Simulation summary

r2SCAN run on tricalcium aluminate (I4/mmm, No. 139) finished: slope of the VB edge energy vs. temperature at T = 300 K in a fixed cell = 0.13 meV/K, shift of the valence band top due to zero-point vibrations in a fixed cell = 272 meV, valence band edge shift at 300 K (fixed lattice) = 282 meV
r2SCAN + SOC run on tin(II) sulfide (Cmc2₁, No. 36) finished: intrinsic carrier concentration at 600 K = 6.8e+14 per cm³, intrinsic carrier concentration at 900 K = 5.5e+16 per cm³
r2SCAN run on cubic barium cerate finished: mean Bader atomic volume of barium = 25.7 Å³, mean Bader atomic volume of cerium = 15.0 Å³, mean Bader atomic volume of oxygen = 15.7 Å³
r2SCAN+U run on Sr2LaCoMnO7 (Cm) finished: net magnetic moment μ = 0.4 μ_B/atom